When Pt₂PdPbO₆ [Cmmm, #65] is calculated with LDA, the volume of the unit cell (20 atoms) is 241.9 Å³ and the volume per atom is 12.10 Å³.
When Ag₆Se₂F [C2/m, #12] is calculated with r²SCAN, the volume of the unit cell is 321.8 Å³, the number of formula units Z is 2 and the volume per atom is 17.88 Å³.
We ran GGA-PBEsol on AgLa2Y [I-4m2] and found that its volume of the unit cell is 225.1 Å³ and its number of formula units Z is 2.
When SnZr₃B₅ [P3̄m1, #164] is calculated with r²SCAN, the volume of the unit cell (Z = 2) is 223.0 Å³ and the volume per atom is 12.39 Å³.
When Ag2NiSiTe4 [I-42m] is calculated with GGA-PBEsol, the volume of the unit cell is 434.7 Å³, the number of formula units Z is 2 and the volume per atom is 27.17 Å³.
We ran EAM (force field) on L12 AuNi₃ and found that its volume of the unit cell (Z = 1) is 49.50 Å³.
We ran r²SCAN+rVV10 on InYSe₃ [R3m, #160] and found that its volume of the unit cell (hexagonal axes) is 429.1 Å³, its number of formula units Z is 3 and its volume per atom is 28.61 Å³.
We ran r²SCAN on Ga₃Pd₂Rh₃ [Immm, #71] and found that its volume of the unit cell (16 atoms) is 223.7 Å³.
We ran r²SCAN on pašavaite (Pb₂Pd₃Te₂) and found that its volume of the unit cell is 342.9 Å³ and its number of atoms in the cell is 14.
We ran GGA-PBEsol on IrRuO₄ [Cmmm, #65] and found that its volume of the unit cell is 124.7 Å³ and its number of atoms in the cell is 12.
When Al₇Au₃Lu [R3̄c, #167] is calculated with GGA-PBE, the volume of the unit cell (hexagonal axes, Z = 6) is 1188 Å³.
We ran rSCAN on Li₃NaI₄ [Pm3̄m, #221] and found that its volume of the unit cell is 233.9 Å³ and its number of formula units Z is 1.
We ran r²SCAN on RuLa₄Si₅O₁₈ [P1, #1] and found that its volume of the unit cell is 396.5 Å³ and its number of formula units Z is 1.
We ran GGA-PBEsol on Sr₃SiS [Imma, #74] and found that its volume of the unit cell (20 atoms) is 661.4 Å³.
We ran GGA-PBE on ZrCo6Ge6 [P6/mmm] and found that its volume of the unit cell is 172.6 Å³ and its number of atoms in the cell is 13.
We ran GGA-PBE on VTaO₅ [I4mm, #107] and found that its volume of the unit cell is 243.2 Å³ and its number of atoms in the cell is 14.
We ran GGA-PBEsol on LaCuBi2 [P4/nmm] and found that its volume of the unit cell is 205.5 Å³, its number of formula units Z is 2 and its volume per atom is 25.69 Å³.
We ran vdW-DF-cx on PbLi₂GeS₄ [I4̄2m, #121] and found that its volume of the unit cell (Z = 2) is 328.2 Å³.
When InAg₃Mg₂ [P3̄m1, #164] is calculated with r²SCAN, the volume of the unit cell (6 atoms) is 110.8 Å³.
When Sn₄TiGe₃O₁₂ [P1̄, #2] is calculated with r²SCAN, the volume of the unit cell (40 atoms) is 624.8 Å³.
We ran PET-MAD-S 1.6 (machine-learned potential) on Sn₃Ge₈Si [P3m1, #156] and found that its volume of the unit cell (Z = 1) is 308.9 Å³ and its volume per atom is 25.75 Å³.
We ran optB88-vdW on SnSi₃ [Fmm2, #42] and found that its volume of the unit cell is 402.8 Å³ and its number of formula units Z is 4.
When BiSnCdSb [I2₁2₁2₁, #24] is calculated with LDA, the volume of the unit cell (Z = 4) is 549.2 Å³.
When TiHfSr₂O₆ [P4/mmm, #123] is calculated with r²SCAN, the volume of the unit cell (10 atoms) is 129.6 Å³.